DFT results

According to HSE06, O on F's site in Hg2(AsO4)F (space group C2/c) has a transition level above valence band (+1/0) of 0.39 eV, a transition level below conduction band (+1/0) of 1.82 eV, a transition level above valence band (0/-1) of 1.03 eV and a transition level below conduction band (0/-1) of 1.18 eV. According to r²SCAN, AlTaSeCl$_4$ (space group C2, no. 5) has a lowest optical phonon at the zone centre (negative if imaginary) of -49.00 cm⁻¹. According to PET-MAD-S 1.6 (machine-learned potential), a (001) slab of AuLaS$_2$ (space group Pmma, no. 51) (t$_{film}$ = 17.3 Å) has a surface energy of 0.32 J/m2. At the r²SCAN level, PtRh$_6$W$_5$ (space group Immm, no. 71) shows an interband ε2 (0.5 eV) of 129, an interband ε2 (0.75 eV) of 79, an interband ε2 (1 eV) of 68, an interband ε2 (1.25 eV) of 58, an interband ε2 (1.5 eV) of 50 and an interband ε2 (2 eV) of 39.